- SrRuTeO₆ in P312, trigonal: vdW-DF2 volume of the unit cell 136.9 Å³, number of atoms in the cell 9, volume per atom 15.22 Å³
- CaRu2Al3 in P4/mmm: rev-vdW-DF2 unit cell volume (Z = 1) 99.23 Å³